[r2SCAN meta-GGA] tetragonal LaCuOTe (102) surface in P4/nmm, CuO-terminated, with Te beneath: Δz of surface Cu (positive away from the slab center) = -0.81 Å, Δz of surface O (positive away from the slab center) = -0.17 Å
[r2SCAN meta-GGA] monoclinic K2(OH)Br (012) surface in P21/m, terminated by H (out of KHBr), with O, K, KBr (out of KHBr) and KHBr beneath: Δz of surface H (positive away from the slab center) = 0.18 Å
[r2SCAN meta-GGA] tetragonal Pd2Si (111) surface in P4/nmm, Si-terminated, with Pd beneath: Δz of surface Si (positive away from the slab center) = -0.28 Å
[r2SCAN meta-GGA] orthorhombic NdRh3Si2 (101) surface in Imma, terminated by half a plane of Rh, with 2 Si beneath: Δz of surface Rh (positive away from the slab center) = -0.29 Å
[r2SCAN meta-GGA] CuNb13O33 in C2/m, (100) surface, ending in half a plane of O over Nb, O, half a plane of O, NbO, O, half a plane of O and NbO2: Δz of surface O (positive away from the slab center) = 0.13 Å
[r2SCAN meta-GGA] Ca2P2Se6 in P21/c, (011) surface, ending in CaSe over Se: Δz of surface Ca (positive away from the slab center) = -0.66 Å, Δz of surface Se (positive away from the slab center) = 0.08 Å
[r2SCAN meta-GGA] rhombohedral EuCuO2 (0001) surface in R-3m, terminated by half a plane of Cu, with O beneath: Δz of surface Cu (positive away from the slab center) = -1.02 Å
[r2SCAN meta-GGA] ThCr2Si2-type LaCo2Si2 (001) surface, terminated by half a plane of La, with Si beneath: Δz of surface La (positive away from the slab center) = -0.29 Å
[r2SCAN meta-GGA] X2-Er2SiO5 in C2/c, (001) surface, ending in Er over O, O, O, Er and 2 O: Δz of surface Er (positive away from the slab center) = -0.42 Å
[r2SCAN meta-GGA] hexagonal La3FeSiS7 (10-10) surface in P63, terminated by half a plane of Fe, with S beneath: Δz of surface Fe (positive away from the slab center) = -0.67 Å
[r2SCAN meta-GGA] orthorhombic BaRhIn2 (010) surface in Cmcm, Ba-terminated, with 2 In beneath: Δz of surface Ba (positive away from the slab center) = -0.10 Å
[r2SCAN meta-GGA] rhombohedral Y6IrO12 (0001) surface in R-3, terminated by 3 O, with 3 O and 3 Y beneath: Δz of surface O (positive away from the slab center) = -0.13 Å